Computed values

According to PET-OMAD, anharmonic (SCPH), on a structure that the potential relaxed and DFT didn't, MgAgSb (space group I-4c2) (temperature: 600) has a vibrational entropy at 600 K by SCPH in a learned potential of 174.6 J/(mol K), a temperature from which it is stable by SCPH in a learned potential of 0.0 K and an anharmonicity σ, without zero-point motion, at 600 K by SCPH in a learned potential of 0.45.